DFT results

With r2SCAN meta-GGA, we obtain for Zr4IrGa (space group P4/mcc) a mean Bader charge (Zr) of 0.97 e, a mean Bader charge (Ir) of -2.26 e and a mean Bader charge (Ga) of -1.60 e.